Within r2SCAN meta-GGA, Ba4Ag3Al (Pmm2) is found to have an interband part of Im ε(ω) at a photon energy of 0.5 eV of 55, an interband part of Im ε(ω) at a photon energy of 0.75 eV of 34, an interband part of Im ε(ω) at a photon energy of 1 eV of 25, an interband part of Im ε(ω) at a photon energy of 1.25 eV of 21, an interband part of Im ε(ω) at a photon energy of 1.5 eV of 16 and an interband part of Im ε(ω) at a photon energy of 2 eV of 7.9.

Within r2SCAN meta-GGA, Y3Pt2 (R-3) is found to have an interband part of Im ε(ω) at a photon energy of 3 eV of 6.9 and an interband part of Im ε(ω) at a photon energy of 5 eV of 8.1.

Within r2SCAN meta-GGA, YRh2B2C (I4/mmm) is found to have an interband part of Im ε(ω) at a photon energy of 3 eV of 15 and an interband part of Im ε(ω) at a photon energy of 5 eV of 7.4.

Within r2SCAN meta-GGA, YRu3Si7 (R-3c) is found to have an interband part of Im ε(ω) at a photon energy of 0.5 eV of 75, an interband part of Im ε(ω) at a photon energy of 0.75 eV of 38, an interband part of Im ε(ω) at a photon energy of 1 eV of 26, an interband part of Im ε(ω) at a photon energy of 1.25 eV of 16, an interband part of Im ε(ω) at a photon energy of 1.5 eV of 12 and an interband part of Im ε(ω) at a photon energy of 2 eV of 13.